First-principles data

Ta$_{3}$W$_{2}$ (C2/m); HISS; unit-cell volume (10 atoms): 170.1 Å³
NiLuLiGe (F-43m); HSE; unit-cell volume: 236.5 Å³; number of atoms in the cell: 16
Sc$_{8}$Te$_{7}$Se$_{5}$ (P1); GGA-PBEsol; unit-cell volume: 526.1 Å³; number of formula units Z: 1
EuBeH4 (Pnma); r²SCAN; unit-cell volume (24 atoms): 234.2 Å³
SnCuPdNi (F-43m); r²SCAN; unit-cell volume: 228.3 Å³; number of atoms in the cell: 16; volume per atom: 14.27 Å³
InHfPd$_{2}$ (Fm-3m); BLYP; unit-cell volume (16 atoms): 301.8 Å³; volume per atom: 18.86 Å³
ZnCu$_{8}$Ca$_{3}$ (R3m); r²SCAN; unit-cell volume (hexagonal axes, Z = 3): 569.9 Å³
Ti2InB (P63/mmc); GGA-PBE; unit-cell volume (Z = 2): 131.3 Å³
InEuGe$_{2}$O$_{7}$ (C2); r²SCAN; unit-cell volume: 300.7 Å³; number of formula units Z: 2; volume per atom: 13.67 Å³
V$_{3}$Nb$_{2}$N$_{5}$ (P-6m2); PET-OMat-S (machine-learned potential); unit-cell volume: 96.59 Å³; number of atoms in the cell: 10
Ba$_{3}$GeO (Pm-3m); SevenNet-0 (machine-learned potential); unit-cell volume: 163.9 Å³; number of atoms in the cell: 5
SrCoO6Cl (P312); GGA-PBEsol; unit-cell volume: 104.4 Å³; number of atoms in the cell: 9
VCrIr10 (Imm2); SG4; unit-cell volume (Z = 2): 328.9 Å³
Cr$_{4}$NiMn$_{7}$O$_{16}$ (C222); PBE+U; unit-cell volume: 635.6 Å³; number of atoms in the cell: 56; volume per atom: 11.35 Å³
SnAg$_{2}$BeSe$_{4}$ (I-4); MACE-MPA-0 (machine-learned potential); unit-cell volume (16 atoms): 400.6 Å³
Ni$_{6}$Mn (R-3m); r²SCAN; unit-cell volume (hexagonal axes): 231.8 Å³; number of atoms in the cell: 21
Zr2TaIr (Cmmm); BEEF-vdW; unit-cell volume: 154.1 Å³; number of formula units Z: 2
Zn$_{3}$Si$_{2}$GeP$_{6}$ (C2); HSE; unit-cell volume (24 atoms): 465.0 Å³
WAlScO$_{6}$ (P-31c); r²SCAN; unit-cell volume (18 atoms): 193.0 Å³
Bi$_{5}$La$_{6}$Sb (C2/m); r²SCAN+rVV10; unit-cell volume (24 atoms): 866.2 Å³
SnAgNi$_{2}$ (Fm-3m); GGA-PBEsol; unit-cell volume (16 atoms): 225.6 Å³
VBiCa$_{2}$O$_{6}$ (Cmc2$_{1}$); r²SCAN; unit-cell volume (40 atoms): 588.0 Å³
ScUO4 (P21/c); r²SCAN; unit-cell volume (12 atoms): 163.6 Å³
4H-Ge (P63/mmc); SevenNet-l3i5 (machine-learned potential); unit-cell volume (8 atoms): 190.7 Å³